Computed values

compound	theory	remark	result
cubic BaO(100)/cubic RbH(100), lattice match 2	r2SCAN+rVV10 with HSE06 band edges	-	VBM of BaO relative to RbH 0.0474 eV; CBM of BaO relative to RbH -0.628 eV
monoclinic In6S7(101)/monoclinic As2Te3(100)	r2SCAN+rVV10 with HSE06 band edges	-	VBM of In6S7 relative to As2Te3 0.53 eV; CBM of In6S7 relative to As2Te3 0.57 eV
P-4m2 AlInAs2(100) [zincblende (110)] on R-3m BaGeF6(11-20)	r2SCAN+rVV10 with HSE06 band edges	-	VBM of AlInAs2 relative to BaGeF6 5.61 eV; CBM of AlInAs2 relative to BaGeF6 -1.55 eV
ε-ZnO2H2(001)/tetragonal SrWO4(101)	r2SCAN+rVV10 with HSE06 band edges	-	VBM of ZnO2H2 relative to SrWO4 0.06 eV; CBM of ZnO2H2 relative to SrWO4 -0.97 eV
cubic InSb(100)/tetragonal CdZnTe2(001) [zincblende (100)], lattice match 4	r2SCAN+rVV10 with HSE06 band edges	not checked against measurements	VBM of InSb relative to CdZnTe2 0.43 eV; CBM of InSb relative to CdZnTe2 -1.01 eV
orthorhombic PrScO3(100)/cubic ZnSe(110)	r2SCAN+rVV10 with HSE06 band edges	4f levels left out	VBM of PrScO3 relative to ZnSe -2.03 eV; CBM of PrScO3 relative to ZnSe 1.70 eV
monoclinic LuNbO4(010)/hexagonal CdSe(11-20)	r2SCAN+rVV10 with HSE06 band edges	-	VBM of LuNbO4 relative to CdSe -2.54 eV; CBM of LuNbO4 relative to CdSe 1.20 eV
monoclinic Al2O3(100)/cubic SiGe(110)	r2SCAN+rVV10 with HSE06 band edges	-	VBM of Al2O3 relative to SiGe -3.60 eV; CBM of Al2O3 relative to SiGe 2.03 eV
monoclinic Bi2O3(010)/rhombohedral GeSb2Te4(0001)	r2SCAN+rVV10 with HSE06 band edges	-	VBM of Bi2O3 relative to GeSb2Te4 -1.29 eV; CBM of Bi2O3 relative to GeSb2Te4 1.55 eV
trigonal CaMg2N2(0001)/cubic CdSe(110)	r2SCAN+rVV10 with HSE06 band edges	-	VBM of CaMg2N2 relative to CdSe 0.63 eV; CBM of CaMg2N2 relative to CdSe 2.55 eV
olivine-type BeAl2O4(100)/hexagonal BeO(10-10)	r2SCAN+rVV10 with HSE06 band edges	-	VBM of BeAl2O4 relative to BeO 1.23 eV; CBM of BeAl2O4 relative to BeO 0.0408 eV
monoclinic As2Te3(100)/hexagonal Ba4Ta2O9(0001)	r2SCAN+rVV10 with HSE06 band edges	-	VBM of As2Te3 relative to Ba4Ta2O9 1.28 eV; CBM of As2Te3 relative to Ba4Ta2O9 -3.65 eV
rhombohedral Ga2O3(01-12)/chalcopyrite CuBS2(101)	r2SCAN+rVV10 with HSE06 band edges	-	VBM of Ga2O3 relative to CuBS2 -2.21 eV; CBM of Ga2O3 relative to CuBS2 -0.314 eV
orthorhombic RuSb2(010)/double perovskite Ca3WO6(001), lattice match 4	r2SCAN+rVV10 with HSE06 band edges	-	VBM of RuSb2 relative to Ca3WO6 3.44 eV; CBM of RuSb2 relative to Ca3WO6 -0.654 eV
cubic LaAlO3(110)/rhombohedral GeTe(11-20)	r2SCAN+rVV10 with HSE06 band edges	-	VBM of LaAlO3 relative to GeTe -3.46 eV; CBM of LaAlO3 relative to GeTe 0.702 eV
hexagonal CdS(11-20)/orthorhombic Si2CN4(100)	r2SCAN+rVV10 with HSE06 band edges	-	VBM of CdS relative to Si2CN4 0.745 eV; CBM of CdS relative to Si2CN4 -2.83 eV
P63/mmc BN(0001) on Fdd2 Ag2O3(110)	r2SCAN+rVV10 with HSE06 band edges	-	VBM of BN relative to Ag2O3 0.793 eV; CBM of BN relative to Ag2O3 4.61 eV
rhombohedral KNdTe2(10-14)/cubic BaSnO3(100)	r2SCAN+rVV10 with HSE06 band edges	4f levels left out	VBM of KNdTe2 relative to BaSnO3 2.70 eV; CBM of KNdTe2 relative to BaSnO3 1.70 eV
tetragonal MgF2(110)/cubic Rb2PtCl6(100)	r2SCAN+rVV10 with HSE06 band edges	-	VBM of MgF2 relative to Rb2PtCl6 -4.26 eV; CBM of MgF2 relative to Rb2PtCl6 2.36 eV
zinc-blende BN(110)/tetragonal MgF2(100)	r2SCAN+rVV10 with HSE06 band edges	-	VBM of BN relative to MgF2 5.34 eV; CBM of BN relative to MgF2 1.50 eV
cubic Ca3BiN(110)/cubic CuI(110)	r2SCAN+rVV10 with HSE06 band edges	-	VBM of Ca3BiN relative to CuI 2.32 eV; CBM of Ca3BiN relative to CuI 0.47 eV
cubic BaTe(100)/monoclinic MgWO4(110)	r2SCAN+rVV10 with HSE06 band edges	-	VBM of BaTe relative to MgWO4 3.60 eV; CBM of BaTe relative to MgWO4 0.827 eV
cubic GaAs(110)/tetragonal CuInSe2(110)	r2SCAN+rVV10	-	VBM of GaAs relative to CuInSe2 -0.13 eV
Pm-3m SrTiO3(110) on P-43m Cu3NbSe4(110), fit 2	r2SCAN+rVV10 with HSE06 band edges	-	VBM of SrTiO3 relative to Cu3NbSe4 -1.99 eV; CBM of SrTiO3 relative to Cu3NbSe4 -0.805 eV